DFT-LDA predicts that CsRbInGaO4 (I-4, tetragonal) has an effective mass of electrons of 0.34 m_e.
r2SCAN meta-GGA gives Ca2BiAlO6 (P21/c, monoclinic) an effective mass of electrons of 0.75 m_e.
GLLB-SC predicts that BaSrZrTiO6 (F-43m, cubic) ([001] axis strained uniaxially by +1.5%) has an effective mass of electrons of 0.81 m_e.
r2SCAN meta-GGA predicts that Sr2(NO3)(OH)3 (P-62m, hexagonal) has an effective mass of electrons of 3.10 m_e.
r2SCAN+U predicts that K3FeAs2O6 (P-3m1, trigonal) has an effective mass of electrons of 6.30 m_e.
GFN1-xTB (tight binding) predicts that TiSi4C5 (P3m1, trigonal) has an effective mass of electrons of 2.23 m_e.
r2SCAN meta-GGA gives ordered Ga0.5Al0.5Se (I4/mcm, tetragonal) an effective mass of electrons of 0.33 m_e.
GGA-PBEsol gives Sr2AlBiO6 (I4/m, tetragonal) an effective mass of electrons of 0.38 m_e.
GGA-PBEsol gives MgZnIn2F6 (Fm-3m) an effective mass of electrons of 0.42 m_e.
r2SCAN meta-GGA gives Sr3Ir2H12 (P-3m1) an effective mass of electrons of 0.90 m_e.
r2SCAN meta-GGA gives Er2Ge2O7 (P41212, tetragonal) an effective mass of electrons of 0.44 m_e.
HSE06+D3 predicts that a sheet of WMoS3Se (P2/m, monoclinic) (thickness 1 layer) has an effective mass of electrons of 0.38 m_e.